{"formula": "Cs2Co2O5 (cesium cobalt oxide)", "sg": "R-3c", "xc": "r2SCAN", "unit cell volume (hexagonal axes) [Å³]": 1194, "number of formula units Z": 6, "volume per atom [Å³]": 22.12}
{"formula": "CsScBr4 (cesium scandium bromide)", "sg": "Pnma", "xc": "HSE06", "unit-cell volume (Z = 4) [Å³]": 1062, "volume per atom [Å³]": 44.24}
{"formula": "La2Na2O3Se", "sg": "Imm2", "xc": "PBE+D3(BJ)", "volume of the conventional unit cell [Å³]": 344.5, "number of formula units Z": 2, "volume per atom [Å³]": 21.53}
{"formula": "MnHfN2 (manganese hafnium nitride)", "sg": "P2/c", "xc": "r2SCAN", "volume of the unit cell [Å³]": 91.84, "number of atoms in the cell": 8}
{"formula": "ZrTi2Te (zirconium titanium telluride)", "sg": "Cmcm", "xc": "r2SCAN", "volume of the conventional unit cell [Å³]": 318.1, "number of atoms in the cell": 16, "volume per atom [Å³]": 19.88}
{"formula": "Ta3HfW2 intermetallic", "sg": "P4/mmm", "xc": "optB88-vdW", "unit cell volume (Z = 1) [Å³]": 107.9}
{"formula": "PrSmTe3 (praseodymium samarium telluride)", "sg": "Pnma", "xc": "r2SCAN", "volume of the unit cell [Å³]": 655.4, "number of atoms in the cell": 20}
{"formula": "La2PtSn2 intermetallic", "sg": "C2/m", "xc": "PBEsol", "unit cell volume [Å³]": 529.5, "number of formula units Z": 4}
{"formula": "Ru2Co2NiSi10 (ruthenium cobalt nickel silicide)", "sg": "R3m", "xc": "PBE", "unit cell volume (hexagonal axes, 45 atoms) [Å³]": 621.7, "volume per atom [Å³]": 13.82}
{"formula": "In2Ga3As4Sb", "sg": "Cm", "xc": "LDA", "volume of the conventional unit cell [Å³]": 507.0, "number of atoms in the cell": 20}
{"formula": "TiNb7N12 (titanium niobium nitride)", "sg": "Pm", "xc": "r2SCAN", "cell volume V (20 atoms) [Å³]": 198.2, "volume per atom [Å³]": 9.910}
{"formula": "Ba3SrZr4O12 (barium strontium zirconium oxide)", "sg": "P42/nmc", "xc": "r2SCAN", "unit cell volume [Å³]": 585.6, "number of atoms in the cell": 40}
{"formula": "B2 AuMg", "sg": "Pm-3m", "xc": "PBE", "cell volume [Å³]": 36.54, "number of formula units Z": 1}
{"formula": "WTi3Si4", "sg": "Pmm2", "xc": "PBEsol", "unit cell volume [Å³]": 115.9, "number of formula units Z": 1}
{"formula": "BaMnGe (barium manganese germanide)", "sg": "P4/nmm", "xc": "r2SCAN", "remark": "doubtful: this method may have relaxed the cell to another structure than the given one", "unit cell volume [Å³]": 192.6, "number of formula units Z": 2}
{"formula": "GaAl3O6 (gallium aluminum oxide)", "sg": "Pc", "xc": "PBE", "volume of the conventional unit cell [Å³]": 181.6, "number of atoms in the cell": 20, "volume per atom [Å³]": 9.080}
{"formula": "ZrRuFePb intermetallic", "sg": "F-43m", "xc": "HSE06", "unit cell volume (16 atoms) [Å³]": 261.8}
{"formula": "H4NF", "sg": "P63mc", "xc": "MS1", "unit-cell volume (12 atoms) [Å³]": 121.9}
{"formula": "Cu7MgS5Se3", "sg": "P3m1", "xc": "r2SCAN", "unit cell volume (Z = 1) [Å³]": 302.5}
{"formula": "Sc6SeS5", "sg": "C2/m", "xc": "r2SCAN", "unit cell volume (24 atoms) [Å³]": 435.1}
{"formula": "Tl4HoEr3S8", "sg": "R-3m", "xc": "r2SCAN+rVV10", "volume of the unit cell (hexagonal axes, 48 atoms) [Å³]": 1210, "volume per atom [Å³]": 25.20}
{"formula": "TaLi3SSe3", "sg": "R3m", "xc": "LDA", "unit cell volume (hexagonal axes) [Å³]": 656.4, "number of formula units Z": 3}
{"formula": "LiAuC2 (lithium gold carbide)", "sg": "P-6m2", "xc": "LDA", "unit cell volume (Z = 1) [Å³]": 59.09}
{"formula": "Ta4Re2MoIr", "sg": "Pmmm", "xc": "HSE06", "unit-cell volume (8 atoms) [Å³]": 129.5}
{"formula": "C40 TaSi2", "sg": "P6422", "xc": "PBEsol", "volume of the unit cell [Å³]": 128.7, "number of formula units Z": 3}
{"formula": "CaCN2", "sg": "R-3m", "xc": "PBEsol", "conventional cell volume (hexagonal axes, 12 atoms) [Å³]": 171.7}
{"formula": "Nb6Mo6Pb2SiGe", "sg": "R3", "xc": "HSE06", "cell volume (hexagonal axes) [Å³]": 799.5, "number of formula units Z": 3, "volume per atom [Å³]": 16.66}
{"formula": "K2LiZnBr5 (potassium lithium zinc bromide)", "sg": "Cmc21", "xc": "r2SCAN+rVV10", "unit cell volume (36 atoms) [Å³]": 1024}
{"formula": "Sr2BiNbO6", "sg": "C2/m", "xc": "HSE06", "cell volume V [Å³]": 293.6, "number of formula units Z": 2, "volume per atom [Å³]": 14.68}
{"formula": "Rb2BiNbO6 (rubidium bismuth niobium oxide)", "sg": "Fm-3m", "xc": "PET-OMAD-S (machine-learned potential)", "unit cell volume [Å³]": 559.9, "number of formula units Z": 4}
{"formula": "GeSi5", "sg": "I-4m2", "xc": "PBEsol", "cell volume (Z = 2) [Å³]": 246.6}
{"formula": "YAg3Al2 intermetallic", "sg": "Cmmm", "xc": "r2SCAN", "cell volume [Å³]": 227.5, "number of atoms in the cell": 12}